Simulation summary

[r2SCAN meta-GGA] Al₁₀ZnO₁₆ [R3m, No. 160] (remark: without LO-TO splitting): top zone-centre optical mode = 891 cm-1
[r2SCAN meta-GGA] PtPd₂La₂ [Immm, No. 71]: mean atomic volume = 23 Å^3/atom
[r²SCAN+U] CaNiTi(PO4)3 [R3c]: occupation n_2p per O atom = 5.0, O 2p-band center vs. E_F (occupied states) = -3.29 eV
[r2SCAN meta-GGA] Cu₅Ge [R32, No. 155]: DOS at the Fermi level = 0.29 per eV per atom
[r²SCAN shifted to the HSE06 gap] Nd₃Sb₅O₁₂ [I4̄3m, No. 217] (remark: 4f levels left out): static index of refraction (electronic only) = 2.10, optical dielectric constant = 4.40, 589 nm refractive index = 2.17, Abbe value = 21, photon energy hν at the 1 per micron onset of direct absorption = 4.28 eV, theoretical optical absorption onset relative to E_g = 0.00 eV
[r²SCAN+rVV10 shifted to the HSE06 gap] PbMg₅Li₃Sb₃ [R3m, No. 160]: theoretical optical absorption onset relative to E_g = 0.70 eV, photon energy hν at the 10 per micron onset of direct absorption = 2.09 eV, α_direct at λ = 589 nm = 11 per μm, limiting efficiency of a 0.5-micrometre-thick solar cell based on the direct absorption spectrum = 11.6 %
[rev-vdW-DF2] AlY [Cmcm, No. 63]: electronic DOS in a window of about ±0.2 eV centered on the Fermi energy = 1.182 states/eV per atom, mean magnitude of the group velocity on the Fermi surface = 2.681 10⁵ m/s
[PBEsol+SOC] LuGdO₃ [P6₃/mmc, No. 194], lattice parameters set to GdScO₃ values: max. atomic spin moment m_s = 6.719 μB, largest single-atom μ_orb (magnitude) = 0.020 μB